{"formula": "NiRu2IrAl4", "sg": "R-3m", "xc": "r2SCAN", "imaginary dielectric function ε2 (interband only) at 0.5 eV": 19, "imaginary dielectric function ε2 (interband only) at 0.75 eV": 19, "imaginary dielectric function ε2 (interband only) at 1 eV": 20, "imaginary dielectric function ε2 (interband only) at 1.25 eV": 19, "imaginary dielectric function ε2 (interband only) at 1.5 eV": 17, "imaginary dielectric function ε2 (interband only) at 2 eV": 15}
{"formula": "BaMg3Zn", "sg": "P63/mmc", "xc": "r2SCAN", "imaginary dielectric function ε2 (interband only) at 0.5 eV": 57, "imaginary dielectric function ε2 (interband only) at 0.75 eV": 49, "imaginary dielectric function ε2 (interband only) at 1 eV": 31, "imaginary dielectric function ε2 (interband only) at 1.25 eV": 24, "imaginary dielectric function ε2 (interband only) at 1.5 eV": 19, "imaginary dielectric function ε2 (interband only) at 2 eV": 17}
{"formula": "Sr2LaFe2O7", "sg": "I4/mmm", "xc": "r2SCAN+U", "imaginary dielectric function ε2 (interband only) at 3 eV": 2.1, "imaginary dielectric function ε2 (interband only) at 5 eV": 1.4}
{"formula": "Ni2Au2In", "sg": "P4/mbm", "xc": "r2SCAN", "imaginary dielectric function ε2 (interband only) at 3 eV": 17, "imaginary dielectric function ε2 (interband only) at 5 eV": 6.9}